Simulation summary

According to r²SCAN, Zn3As2 (space group Cmmm) has a conventional cell volume (Z = 4) of 404.4 Å³.
According to r²SCAN+rVV10, Mg3N6Te2 (space group R-3) has a conventional cell volume (hexagonal axes) of 382.5 Å³ and a number of formula units Z of 3.
According to r²SCAN+U, ZnTaMo3O8 (space group P21) has a conventional cell volume (26 atoms) of 316.2 Å³ and a volume per atom of 12.16 Å³.
At the GGA-PBEsol level, Au4Sc (space group I4/m) shows a conventional cell volume (10 atoms) of 172.2 Å³.